Computed values

Calculations on MgZr4O9 in C2/m with r²SCAN yield a one-dimensional r.m.s. amplitude of vibration of magnesium atoms at 298 K of 0.081 Å, a one-dimensional r.m.s. amplitude of vibration of zirconium atoms at 298 K of 0.059 Å and a one-dimensional r.m.s. amplitude of vibration of oxygen atoms at 298 K of 0.072 Å.

With r²SCAN, we obtain for Rb2Pd3S4 in Fddd a one-dimensional r.m.s. amplitude of vibration of rubidium atoms at 298 K of 0.176 Å, a one-dimensional r.m.s. amplitude of vibration of palladium atoms at 298 K of 0.126 Å and a one-dimensional r.m.s. amplitude of vibration of sulfur atoms at 298 K of 0.137 Å.

Calculations on knebelite (MnFeSiO4) with r2SCAN+U yield a one-dimensional r.m.s. amplitude of vibration of manganese atoms at 298 K of 0.091 Å, a one-dimensional r.m.s. amplitude of vibration of iron atoms at 298 K of 0.077 Å, a one-dimensional r.m.s. amplitude of vibration of silicon atoms at 298 K of 0.066 Å and a one-dimensional r.m.s. amplitude of vibration of oxygen atoms at 298 K of 0.083 Å.

Calculations on MgMnGe2O6 in C2/c with r2SCAN+U yield a one-dimensional r.m.s. amplitude of vibration of magnesium atoms at 298 K of 0.080 Å, a one-dimensional r.m.s. amplitude of vibration of manganese atoms at 298 K of 0.077 Å, a one-dimensional r.m.s. amplitude of vibration of germanium atoms at 298 K of 0.064 Å and a one-dimensional r.m.s. amplitude of vibration of oxygen atoms at 298 K of 0.080 Å.